r2SCAN+rVV10 predicts that Fm-3m BaTe(100) on Fd-3m Si(100) has an ideal work of separation (W_sep) of 0.671 J m-2, a closest atomic contact across the interface of 2.61 Å and an interface dipole (ID) of -1.71 eV. evGW0@r2SCAN gives CaTl2I4 [C2/m] a calculated Eg of 4.59 eV. DFT-r2SCAN predicts that a hole trapped by its own lattice distortion in CuMg2GaSe4 [I-42m] (remark: no self-trapped carrier was found) has a self-trapping energy of 0.00 eV. DFT-r2SCAN predicts that Y2Mo3Si4 [Pnma] has a V/N of 16.8 Å³ per atom. r2SCAN+rVV10 gives LuMnAsTe [P4/nmm] a shear modulus μ of 16 GPa and a Young's modulus of 43 GPa. r2SCAN+rVV10 shifted to the HSE06 gap gives C10H17Cl4N3V [P-1] a refractive index (589 nm, 47° from c) of 1.60, a refractive index for 589 nm light polarised at an angle of 38° to the a-axis of 1.76 and a refractive index (589 nm, 56° from c) of 1.94. r2SCAN+U predicts that CaLaNiTaO6 [Pc] (remark: without LO-TO splitting) has a highest Γ-point phonon frequency of 780 1/cm. DFT-PBEsol predicts that BiAlO3 [Cm] has a V/N of 11.8 Å³ per atom. r2SCAN+rVV10 predicts that TlGdMnSe3 [Cmcm] has an electric field gradient Vzz at Tl of 3.51 ×10²¹ V/m², a thallium electric field gradient (EFG) asymmetry parameter of 0.33, an electric field gradient Vzz at Gd of 6.95 ×10²¹ V/m², a gadolinium electric field gradient (EFG) asymmetry parameter of 0.37, a magnitude of the Gd quadrupole coupling constant of 213 MHz and a highest-frequency Gd NQR line of 109 MHz. DFT-r2SCAN predicts that La2Ag6Zn3 [P-62m] has a La 5d PDOS at EF (states/eV/La atom) of 1.49, a La 4f PDOS at EF (states/eV/La atom) of 0.11, an Ag 4d PDOS at EF (states/eV/Ag atom) of 0.048 and a Zn 3d PDOS at EF (states/eV/Zn atom) of 0.011. DFT-PBEsol gives Mg3CuO4 [R-3m] a density of states within about 0.4 eV of the Fermi energy of 0.332 states/eV per atom, an electron spin polarization in an energy window around EF of -92.65 % and a highest spin magnetic moment among all atomic sites of 0.608 Bohr magnetons. rVV10 gives Hf2TiSe3S3 [P1] (pressure: 4.5 GPa) a lowest ω_opt(Γ) (< 0 if imaginary) of 59.61 1/cm. HSE06 + SOC predicts that the AlSb0.5625As0.4375/AlSb interface, coherently strained to (001)-oriented InAs has a conduction band discontinuity ΔEc (positive if higher in AlSb) of 0.283 eV, a valence band discontinuity ΔEv (positive if higher in AlSb0.5625As0.4375) of -0.200 eV, a calculated band gap Eg of AlSb0.5625As0.4375 of 1.336 eV and a calculated band gap Eg of AlSb of 1.419 eV. DFT-r2SCAN gives Mo6AlSi [Pm-3] an average Mo Bader charge of -0.10 e, an average Al Bader charge of 1.23 e and an average Si Bader charge of -0.65 e. DFT-HSE06 predicts that RbK3H4 [Pm-3m] has a calculated smallest direct gap of 4.14 eV and a calculated electronic band gap Eg with SOC included of 4.13 eV. DFT (LDA) gives YCoAl5 [P4/mmm] (+1% uniaxial deformation along [100]) a density of states within about 0.2 eV of the Fermi energy of 0.276 states/eV per atom.